Q: What does PET-OMat-S (machine-learned potential) give for Ag5Cl3I2 [Immm]?
A: The cell volume (20 atoms) is 497.7 Å³ and the volume per atom is 24.89 Å³.

Q: What does LDA give for stannite Cu2HgSiTe4 [I-42m]?
A: The unit cell volume is 437.0 Å³ and the number of atoms in the cell is 16.

Task: estimate the r²SCAN+rVV10 result for GaTi4Se8Cl3 [P3m1, No. 156].
Answer: unit cell volume (16 atoms) 403.5 Å³

Task: estimate the r2SCAN result for CaMg2BN3 [I4/mmm, No. 139].
Answer: cell volume 340.3 Å³ and number of atoms in the cell 28

Q: What does r²SCAN+rVV10 give for La2CuSbSe5 [Ima2]?
A: The cell volume V (Z = 4) is 868.3 Å³ and the volume per atom is 24.12 Å³.

Task: estimate the BEEF-vdW result for CaCd2Sb2 [P-3m1, No. 164].
Answer: cell volume V 151.4 Å³ and number of atoms in the cell 5

Q: What does PET-OMAD-S (machine-learned potential) give for Sc2YAlO6 [R-3, No. 148]?
A: The unit cell volume (hexagonal axes) is 349.8 Å³, the number of atoms in the cell is 30 and the volume per atom is 11.66 Å³.

Q: What does r2SCAN give for TiHf2NbC2 [Pm, No. 6]?
A: The conventional cell volume is 90.12 Å³ and the number of formula units Z is 1.

Task: estimate the PET-OMat-S (machine-learned potential) result for Mg3Hg5S7Se [P3m1, No. 156].
Answer: cell volume 415.0 Å³, number of formula units Z 1 and volume per atom 25.94 Å³

Q: What does r2SCAN give for W2Ge [P4/nmm]?
A: The volume of the unit cell (18 atoms) is 277.2 Å³.

Q: What does PBE give for NaYAsBr [R3m, No. 160]?
A: The conventional cell volume (hexagonal axes, Z = 3) is 335.7 Å³ and the volume per atom is 27.97 Å³.

Q: What does r2SCAN give for Na6Hg3F14 [P3, No. 143]?
A: The unit cell volume is 347.1 Å³, the number of formula units Z is 1 and the volume per atom is 15.09 Å³.

Q: What does r2SCAN give for Cu3As [Pm-3m, No. 221]?
A: The unit cell volume is 50.92 Å³, the number of formula units Z is 1 and the volume per atom is 12.73 Å³.

Q: What does PBEsol give for W2MoCrN4 [P-62m, No. 189]?
A: The cell volume V is 226.2 Å³ and the number of atoms in the cell is 24.

Q: What does r2SCAN give for CaPtIn [P-62m, No. 189]?
A: The unit cell volume is 200.3 Å³ and the number of atoms in the cell is 9.

Task: estimate the r2SCAN result for YInSe2 [R-3m, No. 166].
Answer: unit-cell volume (hexagonal axes, 12 atoms) 343.3 Å³